intermetallic KNa (space group Pm-3m, No. 221); PBE; volume of the unit cell (2 atoms): 103.5 Å³
InAs<sub>7</sub>Se<sub>12</sub> (space group Pc, No. 7); r2SCAN+rVV10; volume of the unit cell: 1005 Å³; number of atoms in the cell: 40
calcium ruthenium oxide (CaRuO<sub>5</sub>) (space group P1, No. 1); r2SCAN; volume of the unit cell (Z = 6): 624.1 Å³; volume per atom: 14.86 Å³
niobium titanium germanide (Nb<sub>2</sub>TiGe<sub>2</sub>) (space group P4/mbm, No. 127); r2SCAN; volume of the unit cell: 164.0 Å³; number of atoms in the cell: 10
magnesium scandium vanadium oxide (Mg<sub>2</sub>ScVO<sub>6</sub>) (space group R3, No. 146); r2SCAN; volume of the unit cell (hexagonal axes, 30 atoms): 311.8 Å³
CeUSbN<sub>2</sub> (space group I4mm, No. 107); r2SCAN; volume of the unit cell: 194.0 Å³; number of formula units Z: 2; volume per atom: 19.40 Å³
AlB<sub>2</sub>N<sub>2</sub>Sb (space group P3m1, No. 156); PBEsol; volume of the unit cell (Z = 1): 67.51 Å³
BaPtGaPbGe (space group Aem2); HSE12s; volume of the unit cell (Z = 4): 485.8 Å³; volume per atom: 24.29 Å³
intermetallic La<sub>8</sub>Rh<sub>5</sub>Pd (space group I-4, No. 82); r2SCAN; volume of the unit cell (28 atoms): 735.3 Å³
SiBr<sub>2</sub>Cl<sub>2</sub> (dibromodichlorosilane) (space group C2/c, No. 15); r2SCAN+rVV10; volume of the unit cell: 608.6 Å³; number of atoms in the cell: 20
Ti3Ir2NiGa3 (space group P-62m); r2SCAN+rVV10; volume of the unit cell: 129.7 Å³; number of atoms in the cell: 9
intermetallic Rh<sub>2</sub>Sn (space group Pnma, No. 62); r2SCAN; volume of the unit cell: 188.8 Å³; number of atoms in the cell: 12